Q: What does DFT-r2SCAN give for Zr₂AgZn in P4/mmm?
A: The formation energy per atom is -0.1 eV per atom.

Q: What does r2SCAN+D4 give for As₂OS₂ in C2/m (remark: doubtful: it includes the strain energy of another functional's geometry)?
A: The formation energy per atom is -0.5 eV per atom.

Task: estimate the DFT-r2SCAN result for Nb2NiGa3 in P63/mmc.
Answer: formation energy per atom -0.5 eV per atom

Q: What does N12 give for ScPt₂Zn₃ in P6/mmm?
A: The formation energy per atom is -0.6 eV per atom.